Simulation summary

crystal; symmetry; theory; result
YOSe; P4/nmm; r²SCAN; "cell volume (6 atoms) 111.5 Å³; volume per atom 18.58 Å³"
KTlTi₂S₄; R-3m; r²SCAN; "cell volume (hexagonal axes) 508.6 Å³; number of formula units Z 3; volume per atom 21.19 Å³"
CsRbPdIBr₅; Imm2; PBEsol; "cell volume 593.3 Å³; number of atoms in the cell 18"
Li₂RbPSe₃S; Cm; r2SCAN+D4; cell volume (16 atoms) 395.6 Å³
CdMnTi₂O₆; R3; PBE; "cell volume (hexagonal axes, 30 atoms) 345.6 Å³; volume per atom 11.52 Å³"
SrCaAuSb; F-43m; PET-OMAD-S (machine-learned potential); cell volume (16 atoms) 434.8 Å³
Pb₂TiSnO₆; Pmm2; MACE-MPA-0 (machine-learned potential); cell volume (Z = 1) 137.3 Å³
YCuGa₅; P4/mmm; MACE-MPA-0 (machine-learned potential); cell volume (Z = 1) 128.7 Å³
zinc oxide; P3m1; r²SCAN; "cell volume (Z = 6) 141.7 Å³; volume per atom 11.80 Å³"
MgCoNi; Imma; r²SCAN; "cell volume 157.8 Å³; number of formula units Z 4"
K₆RhF₁₂; P-1; r²SCAN; "cell volume 351.5 Å³; number of atoms in the cell 19"
HfZr₂NbO₈; Pmm2; MACE-MPA-0 (machine-learned potential); "cell volume 136.8 Å³; number of atoms in the cell 12"
InGa3O6; Cm; PBEsol; "cell volume 229.1 Å³; number of formula units Z 2"
NaBaBN₂; Cmcm; PBE; cell volume (20 atoms) 353.4 Å³
LaMoNAs; P4/nmm; PBEsol; "cell volume (Z = 2) 139.0 Å³; volume per atom 17.37 Å³"
WMoS₃Se; Cm; r2SCAN+D3(BJ); "cell volume 222.9 Å³; number of atoms in the cell 12"